DFT results

hexagonal Laves phase CaMg$_2$
functional: DFT (LDA)
conventional cell volume (12 atoms): 316.2 Å³

NaMoReO6 (F-43m)
functional: DFT-PBE
conventional cell volume: 451.8 Å³
number of formula units Z: 4
volume per atom: 12.55 Å³